{"formula": "Sc₇Ge₃", "sg": "#186", "xc": "the learned potential PET-MAD, at its own relaxed structure and not DFT's", "MLIP-relaxed volume [A^3/atom]": 21.65, "formation energy from a machine learning potential at its own optimized geometries [eV per atom]": -0.708, "ML-potential decomposition energy (negative if stable, all structures relaxed with the same potential) [meV atom⁻¹]": 44}